Calculated properties

At the DFT-r2SCAN level, Y6GeS5 in C2/m, no. 12 shows an Y 4d orbital occupancy per atom of 2.1, a Ge 4s orbital occupancy per atom of 1.3, a germanium 4s band centre (filled states only, Fermi level at zero) of -8.91 eV, a Ge 4p orbital occupancy per atom of 3.2, a germanium 4p band centre (filled states only, Fermi level at zero) of -2.29 eV and a S 3p orbital occupancy per atom of 4.7.
According to DFT-r2SCAN, IrNi4La in Cmmm, no. 65 has an Ir 5d orbital occupancy per atom of 8.1 and an iridium 5d band centre (filled states only, Fermi level at zero) of -2.83 eV.
At the DFT-r2SCAN level, SnPd9Fe2 in P4/mmm, no. 123 shows a Sn 5p orbital occupancy per atom of 2.4 and a tin 5p band centre (filled states only, Fermi level at zero) of -4.32 eV.
At the DFT-r2SCAN level, Sc2MgZr5 in Amm2 shows a Sc 3d orbital occupancy per atom of 1.8, a scandium 3d band centre (filled states only, Fermi level at zero) of -1.06 eV, a Zr 4d orbital occupancy per atom of 3.2 and a zirconium 4d band centre (filled states only, Fermi level at zero) of -1.16 eV.
According to DFT-r2SCAN, Al4GaMo in P6_322, no. 182 has a Mo 4d orbital occupancy per atom of 5.7, a molybdenum 4d band centre (filled states only, Fermi level at zero) of -2.14 eV, a Ga 4s orbital occupancy per atom of 1.0, a gallium 4s band centre (filled states only, Fermi level at zero) of -6.82 eV, a Ga 4p orbital occupancy per atom of 2.2 and a gallium 4p band centre (filled states only, Fermi level at zero) of -4.12 eV.
At the r²SCAN+rVV10 level, C3H3N7O3 in P-1, no. 2 shows a N 2p orbital occupancy per atom of 3.0 and an occupied N 2p band centre relative to the VBM of -5.17 eV.
According to DFT-r2SCAN, GaAg2BSe4 in I-4, no. 82 has an Ag 4d orbital occupancy per atom of 9.9, an occupied Ag 4d band centre relative to the VBM of -3.33 eV, a Ga 4s orbital occupancy per atom of 1.1, an occupied Ga 4s band centre relative to the VBM of -7.47 eV, a Ga 4p orbital occupancy per atom of 1.7 and a B 2p orbital occupancy per atom of 2.3.
At the DFT-r2SCAN level, PdNi3TiZr2As4 in Pm, no. 6 shows a Zr 4d orbital occupancy per atom of 3.2, a zirconium 4d band centre (filled states only, Fermi level at zero) of -3.06 eV, a Ti 3d orbital occupancy per atom of 2.9, a titanium 3d band centre (filled states only, Fermi level at zero) of -2.14 eV, a Ni 3d orbital occupancy per atom of 8.9 and a nickel 3d band centre (filled states only, Fermi level at zero) of -2.17 eV.
According to DFT-r2SCAN, Au3Ag4Pd2 in C2/m, no. 12 has a Pd 4d orbital occupancy per atom of 9.5, a palladium 4d band centre (filled states only, Fermi level at zero) of -2.12 eV, an Ag 4d orbital occupancy per atom of 9.9, a silver 4d band centre (filled states only, Fermi level at zero) of -4.53 eV, an Au 5d orbital occupancy per atom of 9.8 and a gold 5d band centre (filled states only, Fermi level at zero) of -4.20 eV.
At the DFT-r2SCAN level, AlNaCs2H6 in R-3m, no. 166 shows a Cs 5p orbital occupancy per atom of 6.0, an occupied Cs 5p band centre relative to the VBM of -7.76 eV, an Al 3p orbital occupancy per atom of 2.2, an occupied Al 3p band centre relative to the VBM of -2.20 eV, a H 1s orbital occupancy per atom of 1.4 and an occupied H 1s band centre relative to the VBM of -1.61 eV.
According to DFT-r2SCAN, Ga4Rh5Ge in P4/mmm, no. 123 has a Ge 4s orbital occupancy per atom of 1.4, a germanium 4s band centre (filled states only, Fermi level at zero) of -9.73 eV, a Ge 4p orbital occupancy per atom of 2.5 and a germanium 4p band centre (filled states only, Fermi level at zero) of -5.14 eV.
At the DFT-r2SCAN level, Al2Ga3Ca3 in Cmcm, no. 63 shows a Ga 4s orbital occupancy per atom of 1.3, a gallium 4s band centre (filled states only, Fermi level at zero) of -6.35 eV, a Ga 4p orbital occupancy per atom of 2.8, a gallium 4p band centre (filled states only, Fermi level at zero) of -2.22 eV, an Al 3p orbital occupancy per atom of 2.4 and an aluminum 3p band centre (filled states only, Fermi level at zero) of -2.95 eV.
According to DFT-r2SCAN, Ga2ZnAgLa in I-4m2, no. 119 has a La 5d orbital occupancy per atom of 2.2, a lanthanum 5d band centre (filled states only, Fermi level at zero) of -2.07 eV, a La 4f orbital occupancy per atom of 0.1, a lanthanum 4f band centre (filled states only, Fermi level at zero) of -1.58 eV, an Ag 4d orbital occupancy per atom of 9.7 and a silver 4d band centre (filled states only, Fermi level at zero) of -5.18 eV.
At the r²SCAN+rVV10 level, CdAg2Cs2Cl6 in R-3m, no. 166 shows a Cl 3p orbital occupancy per atom of 5.7 and an occupied Cl 3p band centre relative to the VBM of -2.02 eV.
At the r²SCAN+rVV10 level, CsThBS4 in P21/m shows a S 3p orbital occupancy per atom of 4.5 and an occupied S 3p band centre relative to the VBM of -2.07 eV.
At the r²SCAN+rVV10 level, Y(HSeO3)(SeO3)·2H2O in P2_12_12_1, no. 19 shows an Y 4d orbital occupancy per atom of 1.1, an occupied Y 4d band centre relative to the VBM of -3.10 eV, a H 1s orbital occupancy per atom of 0.4, an occupied H 1s band centre relative to the VBM of -6.32 eV, a Se 4p orbital occupancy per atom of 2.1 and an occupied Se 4p band centre relative to the VBM of -4.50 eV.
According to DFT-r2SCAN, Pt4AcCe2 in Immm, no. 71 has a Ce 5d orbital occupancy per atom of 2.1, a cerium 5d band centre (filled states only, Fermi level at zero) of -2.87 eV, a Ce 4f orbital occupancy per atom of 1.1, a cerium 4f band centre (filled states only, Fermi level at zero) of -0.54 eV, an Ac 6d orbital occupancy per atom of 2.0 and an actinium 6d band centre (filled states only, Fermi level at zero) of -3.23 eV.
According to r²SCAN+U, Ni2CdTeO6 in R3, no. 146 has a Cd 4d orbital occupancy per atom of 9.9, an occupied Cd 4d band centre relative to the VBM of -6.52 eV, a Ni 3d orbital occupancy per atom of 8.2, an occupied Ni 3d band centre relative to the VBM of -2.56 eV, a Te 5s orbital occupancy per atom of 0.7 and an occupied Te 5s band centre relative to the VBM of -9.91 eV.
At the DFT-r2SCAN level, ScBa2O3F in I4mm, no. 107 shows a F 2p orbital occupancy per atom of 5.8 and an occupied F 2p band centre relative to the VBM of -4.17 eV.
At the DFT-r2SCAN level, Ga5Ta2 in P4/mbm, no. 127 shows a Ta 5d orbital occupancy per atom of 4.2, a tantalum 5d band centre (filled states only, Fermi level at zero) of -2.81 eV, a Ga 4s orbital occupancy per atom of 1.0, a gallium 4s band centre (filled states only, Fermi level at zero) of -7.06 eV, a Ga 4p orbital occupancy per atom of 2.1 and a gallium 4p band centre (filled states only, Fermi level at zero) of -3.94 eV.
According to DFT-r2SCAN, In in I4/mmm has an In 5s orbital occupancy per atom of 1.3, an indium 5s band centre (filled states only, Fermi level at zero) of -4.48 eV, an In 5p orbital occupancy per atom of 1.7 and an indium 5p band centre (filled states only, Fermi level at zero) of -3.64 eV.
At the DFT-r2SCAN level, BeLa3SbS7 in P6_3, no. 173 shows a La 5d orbital occupancy per atom of 1.7, a La 4f orbital occupancy per atom of 0.2, an occupied La 4f band centre relative to the VBM of -1.87 eV, a Sb 5s orbital occupancy per atom of 1.8, an occupied Sb 5s band centre relative to the VBM of -8.31 eV and a Sb 5p orbital occupancy per atom of 2.4.
According to DFT-r2SCAN, FeSc2Y in P4/mmm, no. 123 has an Y 4d orbital occupancy per atom of 2.2, an yttrium 4d band centre (filled states only, Fermi level at zero) of -0.96 eV, a Sc 3d orbital occupancy per atom of 1.8, a scandium 3d band centre (filled states only, Fermi level at zero) of -1.26 eV, a Fe 3d orbital occupancy per atom of 6.9 and an iron 3d band centre (filled states only, Fermi level at zero) of -1.85 eV.
At the DFT-r2SCAN level, KRaBiO4 in I4mm shows an O 2p orbital occupancy per atom of 5.1 and an occupied O 2p band centre relative to the VBM of -1.27 eV.